1. Tb₃ONSe₂ in C2/m, substitutional fluorine on the oxygen site: DD-RSH-CAM (remark: 4f levels left out) charge-state transition level (1+/0) referenced to the VBM 3.23 eV, charge-state transition level (1+/0) under the CBM 0.06 eV
2. monoclinic ZrO₂, vacancy–hydrogen complex (Vac(Zr)–Hᵢ): DFT-HSE06 (remark: the host may rearrange around v_Zr–H_i(-5); v_Zr–H_i(-5) may not be converged; at or just beyond a band edge in HSE06) charge-state transition level (3-/5-) referenced to the VBM 5.23 eV, charge-state transition level (3-/5-) under the CBM -0.02 eV
3. amorphous Ga2O3, Cl on O's site, mean over sites: DFT-r2SCAN (remark: the same calculation in HSE06 failed its lab check; a learned potential made the glass) charge-state transition level (1+/1-) referenced to the VBM 2.99 eV
4. ordered CdTe₀.₇₅Se₀.₂₅ in P4̄3m, tellurium vacancy defect: DFT-HSE06 (remark: further charges may be stable) charge-state transition level (2+/0) referenced to the VBM 1.06 eV, charge-state transition level (2+/0) under the CBM 0.38 eV
5. ordered CdSn₀.₅Si₀.₅As₂ in I4̄, arsenic vacancy defect: r²SCAN+rVV10 with HSE06 band edges charge-state transition level (1+/0) referenced to the VBM 0.54 eV, charge-state transition level (1+/0) under the CBM 0.38 eV, charge-state transition level (0/1-) referenced to the VBM 0.56 eV, charge-state transition level (0/1-) under the CBM 0.35 eV
6. LiCa₇Ge₃H₃ in Pnma, substitutional nitrogen on the germanium site, Wyckoff 4c, x = 0.39, y = 0.25, z = 0.42: r²SCAN with HSE06 band edges charge-state transition level (1+/0) referenced to the VBM 1.03 eV, charge-state transition level (1+/0) under the CBM 0.21 eV
7. stannite-type CuZn₂GaS₄, interstitial hydrogen: r²SCAN with HSE06 band edges charge-state transition level (1+/1-) referenced to the VBM 1.62 eV, charge-state transition level (1+/1-) under the CBM 1.00 eV
8. SiSe2 in I4/mcm, P on Si's site: DFT-HSE06 charge-state transition level (1+/0) referenced to the VBM 1.26 eV, charge-state transition level (1+/0) under the CBM 1.24 eV, charge-state transition level (0/1-) referenced to the VBM 1.75 eV, charge-state transition level (0/1-) under the CBM 0.76 eV
9. ordered Hf₀.₅Zr₀.₅O₂ in P2₁, substitutional gallium on the zirconium site: DFT-HSE06 (remark: further charges may be stable) charge-state transition level (1+/1-) referenced to the VBM 1.21 eV, charge-state transition level (1+/1-) under the CBM 4.52 eV
10. Ag₂(NO₃)Br in Pnma, interstitial hydrogen: DFT-HSE06 (remark: By its imaginary polar vibration the perfect crystal would distort at 0 K, and these numbers are for the undistorted form) charge-state transition level (1+/1-) referenced to the VBM 2.08 eV, charge-state transition level (1+/1-) under the CBM 1.04 eV
11. post-perovskite MgGeO₃ in Cmcm, substitutional aluminum on the magnesium site: DFT-HSE06 charge-state transition level (1+/0) referenced to the VBM 4.72 eV, charge-state transition level (1+/0) under the CBM 0.01 eV
12. CaGeO3 perovskite in Pnma, interstitial Ca: DFT-HSE06 (remark: further charges may be stable) charge-state transition level (2+/1+) referenced to the VBM 3.80 eV, charge-state transition level (2+/1+) under the CBM 0.09 eV, charge-state transition level (1+/0) referenced to the VBM 3.86 eV, charge-state transition level (1+/0) under the CBM 0.02 eV
13. Ga₂Si₂O₇ in P2₁/c, substitutional tin on the gallium site: r²SCAN with HSE06 band edges charge-state transition level (1+/0) referenced to the VBM 4.43 eV, charge-state transition level (1+/0) under the CBM 1.40 eV, charge-state transition level (0/1-) referenced to the VBM 4.47 eV, charge-state transition level (0/1-) under the CBM 1.36 eV
14. Bi₂Mg₄O₉ in P3̄c1, substitutional tin on the bismuth site: r²SCAN with HSE06 band edges (remark: further charges may be stable) charge-state transition level (0/1-) referenced to the VBM 1.24 eV, charge-state transition level (0/1-) under the CBM 1.61 eV
15. ZnTe in P63mc, Te on Zn's site, site 2b at 1/3 2/3 0.75: DD-RSH-CAM (remark: further charges may be stable) charge-state transition level (2+/1+) referenced to the VBM 0.35 eV, charge-state transition level (2+/1+) under the CBM 2.46 eV, charge-state transition level (1+/0) referenced to the VBM 0.63 eV, charge-state transition level (1+/0) under the CBM 2.19 eV, charge-state transition level (0/2-) referenced to the VBM 1.73 eV, charge-state transition level (0/2-) under the CBM 1.08 eV
16. ordered Mg₀.₁₂₅Zn₀.₈₇₅O in P3m1, interstitial hydrogen: r²SCAN with HSE06 band edges charge-state transition level (1+/0) referenced to the VBM 2.77 eV, charge-state transition level (1+/0) under the CBM 0.04 eV